| Crystal | Space group | Case | Method | Result |
|---|---|---|---|---|
| Mg$_2$SiS$_4$ | I-42m, tetragonal | - | r2SCAN meta-GGA | G-modulus 16.1 GPa; Young's modulus 42.6 GPa; Poisson's ratio 0.32; calculated density 2.08 g/cm^3; bulk modulus under hydrostatic loading 39.1 GPa; universal anisotropy index A^U 1.4 |
| AgInS$_2$ | Pna2$_1$, orthorhombic | electron carriers | HSE06 + SOC | thermopower S with 1e+18 carriers/cm³ at 600 K -358 μV/K; thermopower S with 1e+19 carriers/cm³ at 600 K -174 μV/K; thermopower S with 1e+20 carriers/cm³ at 600 K -55 μV/K |